{"formula": "Ni4PtAl5", "sg": "P4/mmm", "xc": "r2SCAN-L", "unit cell volume [Å³]": 123.6, "number of formula units Z": 1}
{"formula": "sodium bismuth zirconium oxide NaBiZr2O6", "sg": "P4/mmm", "xc": "DFT (PBE)", "unit cell volume (Z = 1) [Å³]": 141.7}